Computed values

| crystal | symmetry | case | method | result |
|---|---|---|---|---|
| La5Sb | Cmmm | - | DFT-r2SCAN | volume magnetization μ0M 0.013 T; Fermi-level spin polarization -9 % |
| BaTa2O6 | P-31m | Ta vacancy | DFT-HSE06 | trap level Et − Ev (+3/+2) 0.33 eV; trap depth Ec − Et (+3/+2) 5.60 eV; trap level Et − Ev (0/-1) 2.04 eV; trap depth Ec − Et (0/-1) 3.89 eV; trap level Et − Ev (-1/-2) 2.81 eV; trap depth Ec − Et (-1/-2) 3.12 eV |
| Tb3Fe5O12 garnet | - | - | BLYP | shear modulus (isotropic average) 65.4 GPa; Young's modulus (isotropic average) 169 GPa; orientation-averaged Poisson's ratio 0.296; C11 223 GPa; C12 95.6 GPa; C13 95.6 GPa |
| Ca3Pd8Ag | R3m | - | DFT-r2SCAN | absorption cross section per unit volume of a small sphere in water from 400 to 700 nm 23 μm²/μm³; absorption cross section per unit volume of a small sphere in water from 700 to 1350 nm 4.9 μm²/μm³ |
| Tl2CuAuSe4 | I-4 | - | r²SCAN+rVV10 | Tl 6s PDOS at EF (states/eV/Tl atom) 0.010; Tl 6p PDOS at EF (states/eV/Tl atom) 0.004; Cu 3d PDOS at EF (states/eV/Cu atom) 0.055; Au 5d PDOS at EF (states/eV/Au atom) 0.040; Se 4p PDOS at EF (states/eV/Se atom) 0.051 |
| TiGeO3 | I4/m | - | r²SCAN+U+rVV10 | rate of change of the band gap with pressure -73.0 meV/GPa; calculated ∂Eg/∂(ln V) 2.82 eV; calculated hydrostatic deformation potential of the lowest direct gap (dE/d ln V) 2.82 eV; incompressibility K 38.6 GPa |
| potassium tetratitanate (K2Ti4O9) | C2/m | P = 16 GPa | DFT-HSE06 | mean atomic volume 11.4 Å³/atom |
| baddeleyite-type tantalum oxynitride | - | native O interstitial (O_{i}) | r²SCAN with HSE06 band edges | trap level Et − Ev (+4/+3) 0.67 eV; trap depth Ec − Et (+4/+3) 2.45 eV; trap level Et − Ev (+3/+2) 0.83 eV; trap depth Ec − Et (+3/+2) 2.29 eV |